First-principles data

According to r2SCAN, YScRhZn (#216) has an interband imaginary permittivity ε″ at 0.5 eV of 68, an interband imaginary permittivity ε″ at 0.75 eV of 50, an interband imaginary permittivity ε″ at 1 eV of 19, an interband imaginary permittivity ε″ at 1.25 eV of 8.6, an interband imaginary permittivity ε″ at 1.5 eV of 5.3 and an interband imaginary permittivity ε″ at 2 eV of 8.1.